{"formula": "orthorhombic strontium scandium oxide SrSc2O4 (130) surface", "sg": "Cmcm, #63", "case": "top layer SrO, then 2 O, from the bulk band edges", "xc": "DFT (r2SCAN)", "surface electron affinity [eV]": 1.5}
{"formula": "monoclinic As1 Cr1 S4 (100) surface", "sg": "C2/m, #12", "case": "top layer 2 S, then CrAs, from the bulk band edges", "xc": "hybrid DFT (HSE06)", "surface electron affinity [eV]": 6.0}
{"formula": "orthorhombic O11 P4 Sn1 (110) surface", "sg": "Cmce, #64", "case": "top layer O (out of PO2), then PO (out of PO2) and PO2, from the bulk band edges", "xc": "hybrid DFT (HSE06)", "surface electron affinity [eV]": 2.6}
{"formula": "orthorhombic Ag1 Ga1 Se1 Te1 (101) surface", "sg": "I2_12_12_1, #24", "case": "top layer Ag, then Se, from the bulk band edges", "xc": "hybrid DFT (HSE06)", "surface electron affinity [eV]": 4.3}